DFT results

ZnTi4N5 in I4/m, #87
functional: r²SCAN with the coupling to phonons
electronic specific heat coefficient γ calculated with r2SCAN: 10.18 mJ/(mol K²)